Formula & Space group & Method & Remark & Result \\
\hline
NiPS & Pmn2$_{1}$ & DFT (r2SCAN) & - & average Bader volume of Ni 10.3 Å3; average Bader volume of P 15.4 Å3; average Bader volume of S 17.9 Å3 \\
La$_{3}$PTe$_{2}$ & Immm & r²SCAN+rVV10 & - & wavelength of the dip in R(λ) 730 nm; dip reflectance 10 % \\
La$_{2}$SnO$_{2}$ & I4/mmm & DFT (r2SCAN) & - & total magnetic moment per atom 0.00 μB/atom \\
Zr$_{2}$ZnAl & I4/mmm & DFT (r2SCAN) & - & plasma frequency 4.08 eV; square root of the mean-square Fermi velocity 3.87 ×10⁵ m/s; figure of merit ρ$_{0λ}$ 12.4 ×10⁻¹⁶ Ω m²; minimum plasma frequency 2.61 eV; maximum plasma energy ħω_p 4.65 eV; product of resistivity and electron mean free path along the most favourable axis 9.77 ×10⁻¹⁶ Ω m² \\
Y$_{6}$PdBr$_{10}$ & P$\bar{1}$ & r²SCAN + spin-orbit coupling & The undoped crystal's own electrons and holes change the coefficient by 10 μV/K or more up to 10¹⁹ per cm³ at 600 K and up to 10²⁰ at 900 K, and the second set's often at heavier doping and lower temperature too. Those values, of which some even have their sign reversed, hang on the gap, and on giving electrons and holes the same relaxation time. r2SCAN usually makes a gap too narrow. HSE06 gives these bands a gap of 0.72 eV & 300 K intrinsic carrier concentration 5.8e+15 cm^-3; 600 K intrinsic carrier concentration 1.9e+18 cm^-3; 900 K intrinsic carrier concentration 2e+19 cm^-3 \\
NiSc2B4O10 & P21/c & r²SCAN+U & - & bulk modulus 210 GPa \\
SrPd$_{4}$Si & Pnma & DFT (r2SCAN) & - & bulk modulus 101 GPa \\
MgMn4S6 & P-1 & hybrid DFT (HSE06) & - & calculated minimum direct energy gap 0.47 eV \\